Calculated properties

crystal	space group	case	theory	remark	result
Hf6RuRh5	#65	-	r2SCAN meta-GGA	-	formation energy -0.87 eV/atom
La2CoInBi	P4/mmm	-	r2SCAN+rVV10	-	absorption of a small sphere in water (400 to 700 nm) 12 μm²/μm³; absorption of a small sphere in water (700 to 1350 nm) 3.8 μm²/μm³
Co2PdPt9	#123	-	r2SCAN meta-GGA	metallic, and in good metals electrons carry most of the heat	bulk over shear modulus 2.71; longitudinal sound speed 4.43 km/s; transverse sound speed 2.21 km/s; mean sound speed 2.47 km/s; Debye temperature 301 K; minimum lattice thermal conductivity 0.82 W/(m K)
La3In3ZrTe8	#166	-	HSE06 hybrid DFT	-	computed band gap 0.19 eV
ZrSn2Se4	#55	-	HSE06 + SOC	-	undoped Seebeck coefficient (a, 600 K) 833 μV/K; undoped Seebeck coefficient (a, 900 K) 600 μV/K; undoped Seebeck coefficient (b, 600 K) 847 μV/K; undoped Seebeck coefficient (b, 900 K) 619 μV/K; undoped Seebeck coefficient (c, 600 K) -519 μV/K; undoped Seebeck coefficient (c, 900 K) -354 μV/K
Y6SnP2Se3	#12	-	r2SCAN meta-GGA	-	states at the Fermi level 0.32 per eV per atom
Ca2Pd4GeSb3	#115	-	r2SCAN meta-GGA	-	field gradient Vzz (Ca) 0.73 ×10²¹ V/m²; field gradient's asymmetry (Ca) 0.30; quadrupole coupling size (Ca) 0.725 MHz; highest NQR line (Ca) 0.154 MHz; field gradient Vzz (Ge) -8.79 ×10²¹ V/m²; field gradient's asymmetry (Ge) 0.00
interfacial S occupying the Si site in the C54-TiSi2(010)/Si(001) contact	-	1.35×10¹⁴ atoms/cm²	r2SCAN meta-GGA	the contact is strongly strained; an idealized interface; this method failed its lab check	energy relative to the main interface site (in place of Si, in the interior of Si) 2.59 eV; energy relative to the main interface site (as an interstitial, in the interior of Si) 2.71 eV; energy relative to the main interface site (in place of Si, in the seventh atomic layer of Si) 2.54 eV; energy relative to the main interface site (in place of Si, in the third atomic layer of Si) 0.53 eV; energy relative to the main interface site (in place of Si, in the first atomic layer of Si) 0.00 eV; energy relative to the main interface site (in place of Si, in the second atomic layer of C54-TiSi2) 0.05 eV
monoclinic gallium(III) oxide	-	O–O defect pair (O(i)–O(i))	PBE0	-	transition level above valence band (+2/0) 1.72 eV; transition level above valence band (0/-2) 3.28 eV
C6H7BrN2O3Pb	#14	-	HSE06 hybrid DFT	-	computed band gap 3.06 eV
Cs2PdTeO6	#164	-	r2SCAN meta-GGA	-	distance to the next valence band 0.08 eV
Pnma SrV2O6(100) on P63/mmc MoTe2(0001)	-	-	r2SCAN+rVV10 with HSE06 band edges	-	valence offset (film less substrate) -3.45 eV; conduction offset (film less substrate) -0.454 eV
Ga2ZrI6	#148	-	r2SCAN+rVV10	without LO-TO splitting	highest zone-center phonon 173 cm-1
Hf2SnS4Se2	#156	external pressure of 0.5 GPa	HSE06+D3	-	computed band gap 1.29 eV
LaSnSbO6	#149	absolute temperature 300 K	r2SCAN meta-GGA	-	median free path (heat carriers) 32 nm; median speed (heat carriers) 2.8 km/s; median lifetime (heat carriers) 12 ps
NbCoIrZn	#216	-	r2SCAN meta-GGA	-	plasma frequency 2.69 eV; rms Fermi velocity 3.50 ×10⁵ m/s; resistivity times mean free path 25.0 ×10⁻¹⁶ Ω m²
HfWGa	#59	-	r2SCAN meta-GGA	-	bulk modulus 182 GPa
BaCaPd4	#216	-	r2SCAN meta-GGA	-	states at the Fermi level per eV per atom of its element (Ba 5d) 0.36; states at the Fermi level per eV per atom of its element (Ca 3d) 0.13; states at the Fermi level per eV per atom of its element (Pd 4d) 0.15
Si-Sr-O glass (cation ratio Si:Sr = 84:16)	-	-	r2SCAN+rVV10	a learned potential made the glass	Cahill-Pohl minimum thermal conductivity at 300 K 0.93 W/(m K); Cahill-Pohl minimum thermal conductivity at high temperature 1.0 W/(m K); longitudinal speed of sound 5.04 km/s; transverse speed of sound 3.08 km/s
CaMnF4	#15	-	r2SCAN+U	-	energy above hull 12 meV/atom; density 3.62 g/cm³
Mg2HfTi	R3m	-	r2SCAN meta-GGA	-	reflectance (450 nm) 66 %; reflectance (550 nm) 75 %; reflectance (633 nm) 70 %; reflectance (650 nm) 70 %
Li2TiO3	Cmmm	on the lattice of Li2ZrO3	GGA-PBEsol	-	lowest optical phonon at the zone centre (negative if imaginary) -350.6 cm⁻¹
AgMgPO4	#82	-	r2SCAN meta-GGA	signs depend on the cell's orientation	piezoelectric stress coefficient (e14) -0.17 C/m²; piezoelectric stress coefficient (e15) 0.01 C/m²; piezoelectric stress coefficient (e31) 0.13 C/m²; piezoelectric stress coefficient (e36) -0.27 C/m²
MgCd3Br8	R-3m	-	HSE06 hybrid DFT	-	computed least direct gap 4.19 eV; computed band gap with spin-orbit coupling 4.04 eV; computed least direct gap with spin-orbit coupling 4.04 eV
CaAuZn3	#63	-	r2SCAN meta-GGA	-	computed band gap with spin-orbit coupling 0.00 eV
CrMnRhZn	#216	-	r2SCAN meta-GGA	-	formation energy -0.30 eV/atom
CuBO2	I-42d	holes	r2SCAN + SOC	The undoped crystal's own electrons and holes change the coefficient by 10 μV/K or more up to 10¹⁹ per cm³ at 900 K, and the second set's often at heavier doping and lower temperature too. Those values, of which some even have their sign reversed, hang on the gap, and on giving electrons and holes the same relaxation time. r2SCAN usually makes a gap too narrow. HSE06 gives these bands a gap of 2.85 eV; The holes are so heavy that they may hop rather than move in bands, which the calculation assumes	highest power factor over relaxation time (300 K) 16 ×10¹⁰ W/(m K² s); highest power factor over relaxation time (600 K) 15 ×10¹⁰ W/(m K² s); highest power factor over relaxation time (900 K) 12 ×10¹⁰ W/(m K² s)
C16H15FN2O4	#2	-	r2SCAN+rVV10	-	energy above hull 262 meV/atom; cohesive energy 5.01 eV/atom; density 1.43 g/cm³
C12H8FeN10	#12	-	r2SCAN+rVV10 shifted to the HSE06 gap	-	onset of direct absorption at 1 per μm 3.03 eV; computed onset above band gap 0.13 eV; onset of direct absorption at 10 per μm 3.09 eV; direct absorption at 589 nm 0.00 per μm; efficiency of an ideal solar cell 0.5 μm thick by direct absorption 4.2 %
C8H8EuNO9	#2	-	r2SCAN+rVV10	-	formation energy -0.91 eV/atom
Cu3AgBe2	#44	-	r2SCAN meta-GGA	-	volume 11.3 Å³/atom
GeSb2Te4 (0001)/V2O5 (001)	-	-	r2SCAN+rVV10 with HSE06 band edges	-	valence offset (film less substrate) 2.48 eV